Calculated properties

* Mg4Nb2Pd3Au3 (I4/mmm): r²SCAN unit cell volume 396.6 Å³, number of formula units Z 2
* V₂TiB₂C (Cmmm, #65): r²SCAN unit cell volume (Z = 6) 339.8 Å³
* NiSiSe (Pca21): r2SCAN+rVV10 unit cell volume (12 atoms) 182.8 Å³
* Ti₂PSe (R3m, #160): r²SCAN unit cell volume (hexagonal axes) 198.6 Å³, number of formula units Z 3
* hexagonal La₂O₃: PET-OMat-S (machine-learned potential) unit cell volume (5 atoms) 82.94 Å³
* ScBr₂F (Immm, #71): vdW-DF-cx unit cell volume 198.7 Å³, number of formula units Z 2
* TiSi (P6₃/mmc, #194): vdW-DF-C09 unit cell volume (Z = 2) 59.15 Å³, volume per atom 14.79 Å³
* HfSi₂N₄ (R3m, #160): LDA unit cell volume (hexagonal axes) 414.8 Å³, number of atoms in the cell 42
* ordered Cs₀.₅K₀.₅CdP (C2/m, #12): PET-MAD-S 1.6 (machine-learned potential) unit cell volume 361.9 Å³, number of atoms in the cell 12
* CaBi16Ni7O48 (C2/m): r2SCAN+U unit cell volume (144 atoms) 1842 Å³
* Zr4Al (I4/m): MACE-MPA-0 (machine-learned potential) unit cell volume 213.2 Å³, number of atoms in the cell 10, volume per atom 21.32 Å³
* Fe₂MgO₄ (I4₁/amd, #141): PBEsol unit cell volume 295.8 Å³, number of formula units Z 4
* Zn₂HgMgSe₄ (R3m, #160): PET-OMat-S (machine-learned potential) unit cell volume (hexagonal axes) 628.0 Å³, number of formula units Z 3
* ZnCd₂MgS₄ (Amm2, #38): PBE unit cell volume 398.5 Å³, number of formula units Z 2
* fluorite-type Sn₂Pt: PBEsol unit cell volume (Z = 4) 280.2 Å³, volume per atom 23.35 Å³
* TlGeS₃ (P3̄1m, #162): HSE06+D3(BJ) unit cell volume 220.5 Å³, number of atoms in the cell 10, volume per atom 22.05 Å³
* MnZnSe2 (P-4m2): rVV10 (remark: not the ground state) unit cell volume 94.46 Å³, number of formula units Z 1
* NiVBaAs₂ (P4/nmm, #129): PBE unit cell volume 208.2 Å³, number of atoms in the cell 10
* MoK₂Br₄ (P4/mmm, #123): r2SCAN+U unit cell volume 248.0 Å³, number of formula units Z 1
* Au4In7Sn (P-43m): PET-OMAD-S (machine-learned potential) unit cell volume (12 atoms) 281.5 Å³, volume per atom 23.46 Å³
* AlMg (Pm3̄m, #221): PBE unit cell volume (Z = 1) 38.83 Å³, volume per atom 19.42 Å³
* V₂CGe MAX phase: MS-B86bl unit cell volume (8 atoms) 93.94 Å³
* KZrHP₂O₈ (P2/c, #13): r²SCAN unit cell volume (52 atoms) 755.0 Å³
* Mg₃SeTe₂ (P3̄m1, #164): PET-OMAD-S (machine-learned potential) unit cell volume 143.0 Å³, number of atoms in the cell 6
* SrRuB₂O₆ (R3̄, #148): r²SCAN unit cell volume (hexagonal axes) 344.4 Å³, number of formula units Z 3
* Sc₃Sb₂Te (P6₃/mmc, #194): r²SCAN unit cell volume 307.6 Å³, number of formula units Z 2
* Al₅FeY₃ (P6̄2m, #189): HSE06 (remark: not the ground state; doubtful) unit cell volume 185.5 Å³, number of formula units Z 1
* TiHfO₆ (Pm, #6): r2SCAN+D3(BJ) unit cell volume 85.85 Å³, number of formula units Z 1, volume per atom 10.73 Å³
* Al₂CuSe₃I (Cm, #8): HSE06 unit cell volume 360.1 Å³, number of atoms in the cell 14, volume per atom 25.72 Å³
* AlGaIn₂P₃Sb (Cm, #8): r²SCAN unit cell volume 400.3 Å³, number of formula units Z 2
* Sc₂O₂S (P3̄m1, #164): r²SCAN unit cell volume 67.55 Å³, number of atoms in the cell 5
* TlLiSO₄ (P6₃, #173): HSE06 unit cell volume 215.9 Å³, number of atoms in the cell 14